Computed values

We ran r²SCAN+rVV10 on NaPtAsS₂ in P2₁, No. 4 and found that its conventional cell volume is 215.0 Å³ and its number of atoms in the cell is 10.
We ran PBEsol on HfCu₃ in Pmmn, No. 59 and found that its conventional cell volume (Z = 2) is 109.4 Å³ and its volume per atom is 13.68 Å³.
We ran r²SCAN+U on ZrTiVO₆ in P2₁/c, No. 14 and found that its conventional cell volume (Z = 4) is 374.0 Å³.
When SrCuGa in P6₃/mmc, No. 194 is calculated with BEEF-vdW, the conventional cell volume (Z = 2) is 148.6 Å³ and the volume per atom is 24.77 Å³.
We ran PET-MAD-S 1.6 (machine-learned potential) on Y2O3 in R-3m and found that its conventional cell volume (hexagonal axes, 15 atoms) is 361.6 Å³.
When chalcopyrite CdGeAs₂ in I4̄2d, No. 122 is calculated with PET-OMat-S (machine-learned potential), the conventional cell volume (Z = 4) is 422.7 Å³.
When TiMoN in Imma, No. 74 is calculated with SevenNet-l3i5 (machine-learned potential), the conventional cell volume is 145.8 Å³ and the number of formula units Z is 4.
We ran r2SCAN on Mg5PdSn in P4/mmm and found that its conventional cell volume is 149.9 Å³, its number of atoms in the cell is 7 and its volume per atom is 21.41 Å³.
When Sr5Pd2Ag in I4/mcm is calculated with r2SCAN, the conventional cell volume (Z = 4) is 1058 Å³.
We ran AM05 on TiTaSiGe in Pmm2, No. 25 and found that its conventional cell volume is 62.39 Å³ and its number of atoms in the cell is 4.
When NaInPH in P6₃mc, No. 186 is calculated with PBEsol, the conventional cell volume is 158.0 Å³ and the number of atoms in the cell is 8.
We ran PET-OMat-S (machine-learned potential) on AlCu in R-3m and found that its conventional cell volume (hexagonal axes, 6 atoms) is 81.66 Å³.
We ran r2SCAN on CsVN₂ in Fd3̄m, No. 227 and found that its conventional cell volume is 575.0 Å³ and its number of atoms in the cell is 32.
We ran PBEsol on BeHgGe₂As₄ in I4̄, No. 82 and found that its conventional cell volume is 356.5 Å³ and its number of atoms in the cell is 16.
We ran PET-OMAD-S (machine-learned potential) on In2Ga2PSb3 in R-3m and found that its conventional cell volume (hexagonal axes) is 562.1 Å³ and its number of formula units Z is 3.
When Nb2V2C3N in R-3m is calculated with PET-MAD-S 1.6 (machine-learned potential), the conventional cell volume (hexagonal axes, Z = 3) is 242.2 Å³.
When Ta₂VC₃ in P4/nmm, No. 129 is calculated with r2SCAN, the conventional cell volume is 126.3 Å³, the number of atoms in the cell is 12 and the volume per atom is 10.52 Å³.
When LiSrTmCl6 in P-31c is calculated with r²SCAN+rVV10, the conventional cell volume (18 atoms) is 470.9 Å³.
When NaAgGa2S4 in I-4 is calculated with PBEsol, the conventional cell volume is 349.7 Å³ and the number of formula units Z is 2.
We ran PBEsol on TaPdIn in Cmcm, No. 63 and found that its conventional cell volume is 207.9 Å³, its number of atoms in the cell is 12 and its volume per atom is 17.33 Å³.
When SrPdAs in P-6m2 is calculated with sX-LDA, the conventional cell volume is 67.14 Å³ and the number of formula units Z is 1.
We ran r2SCAN on KNa₅(PO₄)₂ in P2₁, No. 4 and found that its conventional cell volume is 439.0 Å³ and its number of formula units Z is 2.
We ran PBEsol on Ac₂SeTeH₂ in P3̄m1, No. 164 and found that its conventional cell volume (Z = 1) is 136.3 Å³.
When Mg₅RhAg in P4/mmm, No. 123 is calculated with PBEsol, the conventional cell volume is 136.0 Å³ and the number of atoms in the cell is 7.
We ran PBEsol on HfTi₅Ni₄Zn₂ in I4/mmm, No. 139 and found that its conventional cell volume is 338.1 Å³ and its number of formula units Z is 2.
We ran TM on Ru₃Al in Fm3̄m, No. 225 and found that its conventional cell volume is 220.0 Å³, its number of formula units Z is 4 and its volume per atom is 13.75 Å³.
We ran PET-OMat-S (machine-learned potential) on NbWPtCu in Pmm2, No. 25 and found that its conventional cell volume is 61.51 Å³ and its number of formula units Z is 1.
We ran HSE06 on Mg₃Hg₅S₈ in R3m, No. 160 and found that its conventional cell volume (hexagonal axes, 48 atoms) is 1187 Å³.
We ran r2SCAN on BaLaAlO₄ in P4/mmm, No. 123 and found that its conventional cell volume is 191.8 Å³ and its number of atoms in the cell is 14.
When In7Ga24SbO48 in P1 is calculated with HSE06, the conventional cell volume (Z = 1) is 918.4 Å³.
When InAlSe3 in Cc is calculated with PET-OMat-S (machine-learned potential), the conventional cell volume (20 atoms) is 570.1 Å³ and the volume per atom is 28.50 Å³.
When SrGa₂Si₂ in P3̄m1, No. 164 is calculated with HSEsol+SOC, the conventional cell volume (5 atoms) is 109.5 Å³.